Compound; Space group; Case; Functional; Mean electron mass by G0W0 [mₑ]
LiHgZn3InS6; Pm; start: r²SCAN, carriers: electrons; G0W0 from r2SCAN, with spin-orbit coupling where it matters, averaged at 300 K, over all directions; 0.20